Computed values

## LuTeBr (Pmmn)
r2SCAN+rVV10 shifted to the HSE06 gap results
long-wavelength refractive index: 2.43
ε_inf: 5.89
real part of the complex refractive index at 589 nm: 2.64
long-wavelength birefringence: 0.316
optical birefringence at 589 nm: 0.482
direct absorption onset at α = 1 μm⁻¹: 2.93 eV

## TlVO2(SO4)·3H2O (No. 4)
r2SCAN shifted to the HSE06 gap results
long-wavelength refractive index: 1.79
ε_inf: 3.21
real part of the complex refractive index at 589 nm: 1.83
long-wavelength birefringence: 0.119
optical birefringence at 589 nm: 0.130
Abbe number: 27

## C2H7NO2S (No. 14)
r2SCAN+rVV10 shifted to the HSE06 gap results
long-wavelength refractive index: 1.58
ε_inf: 2.48
real part of the complex refractive index at 589 nm: 1.59
long-wavelength birefringence: 0.028
optical birefringence at 589 nm: 0.029
Abbe number: 71

## AlCrSe3 (No. 62)
r2SCAN shifted to the HSE06 gap results
long-wavelength refractive index: 2.66
ε_inf: 7.08
real part of the complex refractive index at 589 nm: 3.22
long-wavelength birefringence: 0.111
optical birefringence at 589 nm: 0.279
direct absorption onset at α = 1 μm⁻¹: 2.07 eV